r²SCAN run on monoclinic Cs₂GaLuO₄(100) (Cc, no. 9) finished: surface energy = 0.74 J/m2
r²SCAN run on orthorhombic BaTe₄Tm₂(111) (Pnma, no. 62) finished: surface energy = 0.58 J/m2